Simulation summary

La6PdSn2 (P-62m, hexagonal), 119Sn Mössbauer resonance
functional: DFT (r2SCAN)
δ_IS (Sn, rel. to CaSnO3 or SnO2): 1.88 mm/s

Pd2Pt5P2 (P-1)
functional: DFT (r2SCAN)
formation enthalpy: -0.3 eV/atom

Ba3In5 (Cmcm, orthorhombic)
functional: DFT (r2SCAN)
Bader partial charge averaged over Ba sites: 1.17 e
Bader partial charge averaged over In sites: -0.70 e

Ag2CdZn3Ga2S8 (P1)
functional: hybrid DFT (HSE06)
calculated E_gap: 2.7 eV